DFT results

Calculations on a CuGaSe$_{2}$(110)/TbNiSb(110) stack with r²SCAN+rVV10 with HSE06 band edges (remark: 4f levels left out) yield a ΔE$_{v}$ (CuGaSe$_{2}$ relative to TbNiSb) of -0.560 eV and a ΔE$_{c}$ (CuGaSe$_{2}$ relative to TbNiSb) of 0.356 eV.
With PBEsol+SOC, we obtain for C15 HfW$_{2}$ a highest phonon energy ħω_max of 34 meV.